{"formula": "Ag7CuAu", "sg": "Cm, No. 8", "xc": "PET-OMat-S (machine-learned potential)", "VRH shear modulus G [GPa]": 23.03, "isotropic Young's modulus in the Voigt–Reuss–Hill (VRH) scheme [GPa]": 63.86, "highest zone-center phonon frequency of the computed cell [cm⁻¹]": 178.3, "ΔH_mix relative to Ag7Cu2 (C2/m) and Ag7Au2 (C2/m) [meV per atom]": -0.220, "Poisson's ratio (Voigt–Reuss–Hill average)": 0.386, "polycrystalline P-wave velocity [km/s]": 3.378}
{"formula": "Nb2O5", "sg": "Pmmn, No. 59", "xc": "r²SCAN", "lowest zone-center optical phonon frequency (negative if imaginary) [cm⁻¹]": 39.32, "average lattice thermal conductivity at 300 K [W/(m K)]": 9.729, "mean κ_lat of the monoisotopic crystal at T = 300 K [W/(m K)]": 9.735, "measured": "Nb2O5 (amorphous): thermal conductivity 1 W/(m K) (film, 298 K, before heating, picosecond thermoreflectance)"}